Simulation summary

## triclinic potassium tin selenide K2SnSe3 in P-1
DFT (r2SCAN) results
magnetic moment per formula unit: 0.00 μB

## Ce2PdRh5B2 in I4/mmm
DFT (r2SCAN) results
remark: another spin order may be lower
magnetic moment per formula unit: 0.99 μB

## tetragonal UPb intermetallic in I41/amd
rMS-RPBEl results
remark: other calculations of this phase find no net moment
magnetic moment per formula unit: 2.90 μB

## orthorhombic Zn3TeS2 in Cmc21
r²SCAN+rVV10 results
magnetic moment per formula unit: 0.00 μB

## orthorhombic AlPO4 in Pnma
r²SCAN+U results
magnetic moment per formula unit: 0.00 μB

## tetragonal sodium calcium nickel nitride NaCaNi2N2 in P-4m2
DFT (r2SCAN) results
magnetic moment per formula unit: 0.00 μB

## monoclinic gallium vanadium oxide GaV2O6 in Cm
r²SCAN+U results
remark: the magnetic order is undecided
magnetic moment per formula unit: 1.00 μB

## cubic HfAuAl intermetallic in F-43m
r²SCAN+rVV10 results
magnetic moment per formula unit: 0.00 μB

## monoclinic strontium cadmium iron oxide Sr3CdFe2O6 in C2/m
revPBE results
remark: another spin order may be lower
magnetic moment per formula unit: 6.64 μB

## MgGaSi in P4/nmm
DFT (r2SCAN) results
magnetic moment per formula unit: 0.00 μB

## Rb2MgMnF6 in P4/mmm
mBEEF results
remark: not the ground state
magnetic moment per formula unit: 5.0 μB

## monoclinic HgIr(PO4)2 in C2/m
DFT (r2SCAN) results
magnetic moment per formula unit: 1.00 μB